Compound & Space group & Theory & Result \\
\hline
Co3PtSi8 & Pm-3m & hybrid DFT (HSE06) & cell volume 157.9 Å³; number of formula units Z 1; volume per atom 13.16 Å³ \\
RbAgI2 & P-3m1 & SevenNet-l3i5 (machine-learned potential) & cell volume 160.2 Å³; number of formula units Z 1; volume per atom 40.04 Å³ \\
ZrCuZn & P6$_3$/mmc & DFT (r2SCAN) & cell volume (Z = 2) 94.86 Å³ \\
TiNi$_2$Si$_3$ & I4/mmm & DFT-PBEsol & cell volume 316.3 Å³; number of formula units Z 4 \\
CdCl2-type CdBr2 & R-3m & r2SCAN+rVV10 & cell volume (hexagonal axes, 9 atoms) 259.0 Å³ \\
ErGaO$_3$ & P6$_3$cm & r2SCANh & cell volume 357.0 Å³; number of formula units Z 6 \\
MgZrS3 & P21/m & DFT (r2SCAN) & cell volume 215.1 Å³; number of formula units Z 2 \\
V$_6$Mo$_3$Mn$_2$Cr & Cmmm & SevenNet-0 (machine-learned potential) & cell volume (Z = 2) 317.7 Å³ \\
IrTi4Al5 & P4/mmm & PET-MAD-S 1.6 (machine-learned potential) & cell volume (10 atoms) 157.0 Å³; volume per atom 15.70 Å³ \\
Li4HgP2 & R-3m & DFT-PBEsol & cell volume (hexagonal axes, 21 atoms) 391.0 Å³; volume per atom 18.62 Å³ \\
Heusler TiRu$_2$Al & - & DFT-PBEsol & cell volume 218.6 Å³; number of atoms in the cell 16; volume per atom 13.67 Å³ \\
ThUGa$_3$Al$_3$ & P$\bar{6}$m2 & DFT (r2SCAN) & cell volume 162.1 Å³; number of formula units Z 1 \\
Ta$_2$Mo$_4$C$_5$ & P1 & DFT (r2SCAN) & cell volume 127.3 Å³; number of atoms in the cell 11 \\
GeHfO$_4$ & F$\bar{4}$3m & r2SCAN+D3(BJ)-ATM & cell volume 602.8 Å³; number of formula units Z 4 \\
Hg$_7$Se$_5$Te$_2$ & R3m & PET-OMAD-S+D3(BJ) (machine-learned potential) & cell volume (hexagonal axes, Z = 3) 1235 Å³ \\
cesium peroxide (Cs$_2$O$_2$) & Immm & hybrid DFT (HSE06) & cell volume (8 atoms) 214.0 Å³; volume per atom 26.75 Å³ \\
Hf$_5$TiS$_6$ & P$\bar{6}$2m & DFT-PBEsol & cell volume 195.6 Å³; number of atoms in the cell 12; volume per atom 16.30 Å³ \\
SnNbGe$_2$ & P$\bar{4}$m2 & vdW-DF-cx & cell volume 111.0 Å³; number of formula units Z 1 \\
Sr$_2$NbAgO$_6$ & Fm$\bar{3}$m & DFT-PBE & cell volume 554.0 Å³; number of atoms in the cell 40 \\
ZrWN$_2$ & P4/mmm & AM05 & cell volume 42.94 Å³; number of atoms in the cell 4 \\
Ca$_2$Mn$_6$As$_5$ & I4/mmm & DFT-PBE & cell volume 445.6 Å³; number of formula units Z 2; volume per atom 17.14 Å³ \\
HoIrPtSi$_2$ & P4/nmm & DFT (r2SCAN) & cell volume (10 atoms) 166.2 Å³ \\
HfNiH$_3$ & Cmcm & DFT (r2SCAN) & cell volume 152.6 Å³; number of atoms in the cell 20 \\
potassium tetrabromopalladate (K$_2$PdBr$_4$) & C2/m & r2SCAN+rVV10 & cell volume 447.3 Å³; number of formula units Z 2; volume per atom 31.95 Å³ \\